First-principles data

At the MACE-MPA-0 (machine-learned potential) level, Ce4Mn4SiGe3 in I4mm (at 10 GPa) shows a softest optical mode frequency at q = 0 (negative if unstable) of 69.53 cm⁻¹.